{"formula": "KPbPuCl₆", "sg": "#102", "xc": "r2SCAN+U", "saturation magnetic polarisation J_s [T]": 0.19}
{"formula": "BaCa₂Ga₂", "sg": "#12", "xc": "r²SCAN", "saturation magnetic polarisation J_s [T]": 0.032, "spin polarization at the Fermi level [%]": 8}